Computed values

Task: estimate the r2SCAN result for tetragonal Sr4Au3Sb (space group I4/mmm, tetragonal).
Answer: unit cell volume (Z = 2) 466.8 Å³

Q: What does r2SCAN give for Fe3In4 (space group C2/m)?
A: The unit cell volume (42 atoms) is 758.1 Å³.

Task: estimate the r²SCAN+rVV10 result for hexagonal CoRuWTe6 (space group P63mc, hexagonal).
Answer: volume of the conventional unit cell 443.0 Å³ and number of atoms in the cell 18

Q: What does r2SCAN give for orthorhombic AuV2S4 (space group Imm2, orthorhombic)?
A: The volume of the conventional unit cell is 271.3 Å³, the number of formula units Z is 2 and the volume per atom is 19.38 Å³.

Q: What does PET-OMat-S (machine-learned potential) give for tetragonal FePd3Ni4 (space group I4/mmm, tetragonal)?
A: The unit cell volume (Z = 2) is 203.4 Å³.

Q: What does PBE give for orthorhombic RbDyCoTe3 (space group Cmcm, orthorhombic)?
A: The unit-cell volume (24 atoms) is 830.4 Å³ and the volume per atom is 34.60 Å³.

Q: What does rev-vdW-DF2 give for rhombohedral N (elemental nitrogen) (space group R-3c, rhombohedral) (remark: doubtful: two programs disagree under rev-vdW-DF2)?
A: The volume of the unit cell (hexagonal axes) is 1008 Å³ and the number of atoms in the cell is 48.

Task: estimate the HSE06+D3 result for CuTaS3 (space group Pnma).
Answer: unit-cell volume (20 atoms) 374.2 Å³